Calculated properties

According to r2SCAN, yttrium scandium aluminum nitride (Y2ScAlN) (No. 123) has a hyperbolic window width of 0.00 eV and an average interband dielectric loss factor ε″ over the 800–2500 nm band of 7.2.
At the mBEEF level, Cl2HgO2PbSn (No. 8) shows a ΔEf of -1.06 eV atom⁻¹.